Simulation summary

r2SCAN+rVV10 shifted to the HSE06 gap run on Hf1 Na2 Te3 (C2/m) finished: calculated optical absorption onset relative to Eg = 0.41 eV, optical absorption edge at 10 μm⁻¹ (direct transitions only) = 2.08 eV, α_dir(589 nm) = 12 per μm, ideal PCE at 0.5 μm absorber thickness (direct transitions only) = 18.2 %
r2SCAN+rVV10 shifted to the HSE06 gap run on Ag2 Ca1 Cl8 Pu1 (P2/m) finished: calculated optical absorption onset relative to Eg = 0.01 eV, optical absorption edge at 10 μm⁻¹ (direct transitions only) = 1.25 eV, α_dir(589 nm) = 7.8 per μm, ideal PCE at 0.5 μm absorber thickness (direct transitions only) = 33.0 %
r2SCAN shifted to the HSE06 gap run on Ag2 Hf1 S6 Sc2 (P-31m) finished: calculated optical absorption onset relative to Eg = 0.46 eV, optical absorption edge at 10 μm⁻¹ (direct transitions only) = 2.42 eV, α_dir(589 nm) = 0.00 per μm, ideal PCE at 0.5 μm absorber thickness (direct transitions only) = 12.4 %
r2SCAN+rVV10 shifted to the HSE06 gap run on C15H12ClN3O5 (P21) finished: calculated optical absorption onset relative to Eg = 0.01 eV, optical absorption edge at 10 μm⁻¹ (direct transitions only) = 2.45 eV, α_dir(589 nm) = 0.00 per μm, ideal PCE at 0.5 μm absorber thickness (direct transitions only) = 14.0 %